First-principles data

- Cu4As (I4/m, tetragonal): r²SCAN elastic modulus c16 -8.4 GPa
- ZrO2 (P42/nmc), +1.5% shear strain between [100] and [001]: DD-RSH-CAM+SOC theoretical minimum vertical band gap 6.882 eV [expt.: ZrO2 (tetragonal, P42/nmc): smallest direct gap = 5.87 eV (film, nanostructure, 5 nm layers in Al2O3 nanolaminate, Al2O3 absorption subtracted, optical transmission and reflection)]
- MgHf4Te8 (R-3m): r2SCAN+rVV10 interband part of Im ε(ω) at a photon energy of 0.5 eV 7.5, interband part of Im ε(ω) at a photon energy of 0.75 eV 2.3, interband part of Im ε(ω) at a photon energy of 1 eV 3.6, interband part of Im ε(ω) at a photon energy of 1.25 eV 8.6, interband part of Im ε(ω) at a photon energy of 1.5 eV 12, interband part of Im ε(ω) at a photon energy of 2 eV 7.8
- Ca4SnS5 (110) surface (I4/mmm, tetragonal): r2SCAN+rVV10 γ_surf 0.57 J m-2